| compound | symmetry | method | remark | result |
|---|---|---|---|---|
| calcium monoaluminate (CaAl₂O₄) | Cmcm | r2SCAN | - | unit cell volume 265.7 Å³; number of formula units Z 4 |
| Na3TlNp2Te6 | C2/m | r2SCAN+rVV10 | - | unit cell volume 783.6 Å³; number of formula units Z 2 |
| Nb₂CrSi₆ | C222 | r2SCAN | - | unit cell volume (Z = 2) 245.7 Å³ |
| Cd₄Ca₄AsP₃Cl₄ | P6̄m2 | PBE | - | unit cell volume (Z = 1) 449.8 Å³ |
| IrZnGa | Fdd2 | PBEsol | - | unit cell volume 331.0 Å³; number of formula units Z 8 |
| TaPd₅Zn₄ | P4/mmm | r2SCAN | - | unit cell volume 143.5 Å³; number of atoms in the cell 10 |
| Fe4InAlB4 | Cmmm | PBEsol | not the ground state | unit cell volume 191.3 Å³; number of atoms in the cell 20; volume per atom 9.564 Å³ |
| B2 AuTi | Pm3̄m | MS2 | - | unit cell volume (Z = 1) 34.13 Å³ |
| ZrRuNiGa | F-43m | MACE-MPA-0 (machine-learned potential) | - | unit cell volume 241.6 Å³; number of formula units Z 4 |
| Ca2Mg2Cu | R-3m | r2SCAN | - | unit cell volume (hexagonal axes, Z = 3) 386.9 Å³ |
| Ga2YBN4 | P3m1 | rev-vdW-DF2 | - | unit cell volume (8 atoms) 87.13 Å³ |
| Ga₂AlAs₃ | Cm | GFN1-xTB (tight binding) | - | unit cell volume 556.5 Å³; number of atoms in the cell 24 |
| FeB-type YNi | - | PBEsol | - | unit cell volume 154.6 Å³; number of formula units Z 4 |
| NaLuRhSb | Imm2 | r2SCAN | - | unit cell volume (8 atoms) 151.4 Å³ |
| FeS₂O₆F₂ | C2 | B3LYP | - | unit cell volume (22 atoms) 316.8 Å³ |
| CaHfSi₂O₇ | C2 | r2SCAN | - | unit cell volume (Z = 2) 270.8 Å³; volume per atom 12.31 Å³ |
| CuB₂PS₂ | Cc | r2SCANh | - | unit cell volume (Z = 4) 337.4 Å³ |
| Ca2CdTe3 | P-3m1 | r2SCAN | - | unit cell volume (Z = 1) 186.5 Å³ |
| V₄WCr | P4/mmm | PBEsol | - | unit cell volume (Z = 1) 78.32 Å³ |
| HfSnS₂Se₂ | C2/m | rVV10 | - | unit cell volume 301.5 Å³; number of atoms in the cell 12; volume per atom 25.13 Å³ |
| Y₂Ni₄PdAs₃ | P4̄m2 | r2SCAN | - | unit cell volume 158.0 Å³; number of atoms in the cell 10 |
| Cs₂Sn₂O₃ | R3̄m | GAM | - | unit cell volume (hexagonal axes, Z = 3) 606.5 Å³ |
| Sc₂Ta₃Ge₄ | Pnma | r2SCAN | - | unit cell volume (36 atoms) 627.5 Å³ |
| Ga₄AlAs₅ | Imm2 | PBE | - | unit cell volume 478.2 Å³; number of formula units Z 2 |